Simulation summary

Crystal; Space group; Theory; Cell volume V [Å³]; Number of atoms in the cell; Volume per atom [Å³]
ordered Hf0.75Zr0.25Se2; C2/m, no. 12; PET-OMat-S+D3(BJ) (machine-learned potential); 583.0; 24; 24.29